DFT results

## wolframite-type MgWO4 [P2/c]
the Bethe-Salpeter equation (on r2SCAN's bands, from G0W0's gap) results
calculated photon energy of the first bright exciton (counted from G0W0's gap): 4.40 eV

## Al2Si2O5(OH)4 [P1], gap: G0W0
the Bethe-Salpeter equation (on r2SCAN's bands, from G0W0's gap) results
calculated photon energy of the first bright exciton (counted from G0W0's gap): 8.26 eV

## quartz-type BPO4 [P3121], gap: G0W0
the Bethe-Salpeter equation (on r2SCAN's bands, from G0W0's gap) results
calculated photon energy of the first bright exciton (counted from G0W0's gap): 10.75 eV

## RbAsF6 [R-3]
the Bethe-Salpeter equation (on r2SCAN's bands, from G0W0's gap) results
calculated photon energy of the first bright exciton (counted from G0W0's gap): 8.72 eV

## AlO(OH) (aluminium oxide hydroxide) [R3m], gap: G0W0
the Bethe-Salpeter equation (on r2SCAN's bands, from G0W0's gap) results
calculated photon energy of the first bright exciton (counted from G0W0's gap): 8.97 eV

## CaSiN2 (calcium silicon nitride) [Cc], gap: G0W0
the Bethe-Salpeter equation (on r2SCAN's bands, from G0W0's gap) results
calculated photon energy of the first bright exciton (counted from G0W0's gap): 5.54 eV

## Be4Si2O7(OH)2 [Cmc21], gap: G0W0
the Bethe-Salpeter equation (on r2SCAN's bands, from G0W0's gap) results
calculated photon energy of the first bright exciton (counted from G0W0's gap): 8.93 eV

## CsNb(PO4)2 [P21/m], gap: G0W0
the Bethe-Salpeter equation (on r2SCAN's bands, from G0W0's gap) results
calculated photon energy of the first bright exciton (counted from G0W0's gap): 4.01 eV

## LiOH (anhydrous lithium hydroxide) [P4/nmm]
the Bethe-Salpeter equation (on r2SCAN's bands, from G0W0's gap) results
calculated photon energy of the first bright exciton (counted from G0W0's gap): 6.74 eV

## Mg3CdTa2O9 [P3c1], gap: G0W0
the Bethe-Salpeter equation (on r2SCAN's bands, from G0W0's gap) results
calculated photon energy of the first bright exciton (counted from G0W0's gap): 5.28 eV

## BaIn2O4 [Fd-3m], gap: G0W0
the Bethe-Salpeter equation (on r2SCAN's bands, from G0W0's gap) results
calculated photon energy of the first bright exciton (counted from G0W0's gap): 3.61 eV

## RbBa4B3N6 [Im-3m], gap: G0W0
the Bethe-Salpeter equation (on r2SCAN's bands, from G0W0's gap) results
calculated photon energy of the first bright exciton (counted from G0W0's gap): 3.79 eV